Calculated properties

LaCuNb2O7 (101) surface (space group P4/mmm, No. 123) by r2SCAN meta-GGA -> surface energy 0.85 J/m²
La3AuSiSe7 (space group P6_3, No. 173) by r2SCAN+rVV10 -> electron effective mass 0.91 electron masses
Ni21Sn2B6 (space group Fm-3m, No. 225) by r2SCAN meta-GGA -> shear modulus 87 GPa, Young's modulus 233 GPa
pyrochlore Dy2Ti2O7 by r2SCAN meta-GGA -> electron effective mass 1.20 electron masses
Cs3TlAs2 (space group Ibam, No. 72) by r2SCAN+rVV10 -> field gradient Vzz (Tl) 1.52 ×10²¹ V/m², field gradient's asymmetry (Tl) 0.92, field gradient Vzz (As) -21.6 ×10²¹ V/m², field gradient's asymmetry (As) 0.16, quadrupole coupling size (As) 163 MHz, highest NQR line (As) 81.6 MHz
Cs3La2TbSe6 (space group C2/m, No. 12) by r2SCAN+rVV10 shifted to the HSE06 gap -> refractive index at 589 nm (perpendicular to the ab plane) 2.32, refractive index at 589 nm (along b) 2.43, refractive index at 589 nm (along a) 2.43
Pt3Al (space group P4/mbm) by r2SCAN meta-GGA -> colour CIELAB (L*) 81, colour CIELAB (a*) 2, colour CIELAB (b*) -4, colour CIELAB (C*) 4
C8H6EuNO8 (space group P-1) by r2SCAN+rVV10 -> site moments (Eu) 5.97 μB
PtP2 (space group Pnnm, No. 58) by r2SCAN meta-GGA -> mean Bader basin volume (Pt) 17.7 Å³, mean Bader basin volume (P) 15.2 Å³
ZnIn2SnP4 (space group I-42m, No. 121), Sn vacancy, growth conditions most conducive to defect formation by r2SCAN with HSE06 band edges -> formation energy with Fermi level at valence band top (charge +2) 1.52 eV, formation energy with Fermi level at valence band top (charge +1) 2.11 eV, formation energy with Fermi level at valence band top (charge 0) 2.29 eV, formation energy with Fermi level at valence band top (charge -2) 5.85 eV, formation energy with Fermi level at valence band top (charge -3) 7.37 eV, formation energy with Fermi level at valence band top (charge -4) 8.91 eV
RbPbMn2Cl8 (space group P-3, No. 147) by r2SCAN+U+rVV10 -> hole mass (in the ab plane) 5.5 m_e, hole mass (along c) 4.8 m_e
Ge2O3 (space group R-3, No. 148), electrons in the conduction band by HSE06 with spin–orbit coupling -> Seebeck coefficient at 900 K (doping 1e+18 per cm³) -771 μV/K, Seebeck coefficient at 900 K (doping 1e+19 per cm³) -573 μV/K, Seebeck coefficient at 900 K (doping 1e+20 per cm³) -374 μV/K, Seebeck coefficient at 900 K (doping 1e+21 per cm³) -176 μV/K
Ca5Bi3F (space group I4/mcm, No. 140), C replacing Bi, 8h position, fractional coordinates 0.34, 0.84, 0 by r2SCAN+rVV10 with HSE06 band edges -> transition level above valence band (0/-1) 0.01 eV, transition level below conduction band (0/-1) 0.42 eV
CaY3CuAu3GaSi3 (space group P63/mmc), (11-22) surface by r2SCAN meta-GGA -> work function 3.86 eV
chalcopyrite BeSnAs2, Sn antisite on the Be site by r2SCAN with HSE06 band edges (remark: further charges may be stable) -> transition level above valence band (+2/+1) 1.23 eV, transition level below conduction band (+2/+1) 0.10 eV, transition level above valence band (+1/0) 1.31 eV, transition level below conduction band (+1/0) 0.03 eV
Sr2InReO6 (space group P21/c) by DFT (PBEsol) -> lowest optical phonon at the zone centre (negative if imaginary) 83.36 cm⁻¹
InAl4BAs6 (space group P3m1, No. 156), Ge replacing As (site 4 of 6), 1 out of 24 by PBE0-1/3 (remark: doubtful) -> net spin moment of the cell 0.000 μB, largest spin moment on one atom 0.000 μB
MgHfPt2Al2 (space group P-3m1) by r2SCAN meta-GGA -> mean Bader basin volume (Mg) 5.3 Å³, mean Bader basin volume (Hf) 13.9 Å³, mean Bader basin volume (Pt) 32.2 Å³, mean Bader basin volume (Al) 7.8 Å³
C3H3O2N4I (space group P-1, No. 2) by r2SCAN+rVV10 -> mean Bader basin volume (C) 8.9 Å³, mean Bader basin volume (H) 6.2 Å³, mean Bader basin volume (O) 16.6 Å³, mean Bader basin volume (N) 10.7 Å³, mean Bader basin volume (I) 40.0 Å³
BaCaAg2P2 (space group P-3m1, No. 164) by r2SCAN meta-GGA -> mean phonon frequency (Ba) 87 cm-1, mean phonon frequency (Ca) 158 cm-1, mean phonon frequency (Ag) 95 cm-1, mean phonon frequency (P) 212 cm-1
Nb4Mo (space group I4/m), +1% biaxial strain in the (001) plane by r2SCAN meta-GGA -> strain normal to the (001) plane -0.998 %
Fe2O2(TeO3) (space group P2_1/c, No. 14), (100) slab, top layer O, then Te, from the bulk band edges by HSE06 hybrid DFT -> surface ionization energy 6.86 eV
schuetteite (Hg3O2(SO4)) (space group P3_1, No. 144) by r2SCAN meta-GGA -> shear modulus 15.3 GPa, Young's modulus 42.1 GPa, Poisson ratio 0.38, density 8.22 g/cm³, hydrostatic bulk modulus 43.3 GPa, universal anisotropy index 2.8; vs measured: Hg3O2(SO4) (schuetteite, P3121): density = 8.18 g/cm³ (synthetic, specific gravity)
BaMn2Ge4As3 (space group Amm2, No. 38) by r2SCAN meta-GGA -> volume 23.6 Å³ per atom
Cs4SnPb3Br12 (space group I4/m) by HSE06 hybrid DFT -> calculated smallest direct gap 2.126 eV
BaSn2P2 (space group R-3m, No. 166), temperature: 300 by HSE06+D3 (remark: without scattering by electrons) -> lattice thermal conductivity in its best direction at 300 K by the Boltzmann equation in HSE06 10.22 W/(m K), mean lattice thermal conductivity with one isotope of each element at 300 K by the Boltzmann equation in HSE06 10.37 W/(m K), lattice thermal conductivity along a at 300 K by the Boltzmann equation in HSE06 10.22 W/(m K), lattice thermal conductivity along b at 300 K by the Boltzmann equation in HSE06 10.22 W/(m K), lattice thermal conductivity along c at 300 K by the Boltzmann equation in HSE06 8.22 W/(m K)
FeTh2S5 (space group C2/c) by r2SCAN meta-GGA -> mean phonon frequency (Fe) 130 cm-1, mean phonon frequency (Th) 93 cm-1, mean phonon frequency (S) 231 cm-1
ε-Bi2O3 (space group Pccn), N on O's site, site 8e at 0.13 0.06 0.83 by r2SCAN with HSE06 band edges -> unpaired electrons (charge +3) 2, unpaired electrons (charge +2) 1, unpaired electrons (charge +1) 0.00, unpaired electrons (charge -1) 0.00
epsilon-Fe2C (space group P-31m, No. 162) by r2SCAN meta-GGA -> magnetisation 1.62 T, spin polarisation at Fermi level -71 %; vs measured: Fe2C (ε): saturation moment per atom = 1.15 μB
orthorhombic Bi2SiO5 (space group Cmc2_1, No. 36) by r2SCAN meta-GGA -> largest Pockels coefficient 10.6 pm/V, largest n3r 110 pm/V, largest n3r over the permittivity along the field 2.60 pm/V
C6H8Al2O4 (space group P-1, No. 2) by rMS-RPBEl -> calculated smallest direct gap 3.687 eV
Rb2SrV4O12 (space group P4/nbm) by r2SCAN meta-GGA -> nearest neighbours (V–O) 1.64 Å, nearest neighbours (Sr–O) 2.60 Å, nearest neighbours (Rb–O) 2.90 Å